Calculated properties

- (110) Co2CaBaF8 surface [P-1], 2 F termination above F, from the bulk band edges: HSE06 valence band maximum below the vacuum level 7.21 eV
- Sb4Te4Se3S [P1], -1% uniaxial strain along [010]: PBEsol longest center-to-vertex distance in the Se coordination polyhedron 2.907 angstrom, mean transverse strain ε_trans 0.197 %
- Mo6HfTl8O24 [C2/m]: r2SCAN bulk modulus 21.8 GPa
- Cs2SiAs2 [P42/mcm]: r2SCAN+rVV10 enthalpy of formation -0.58 eV/atom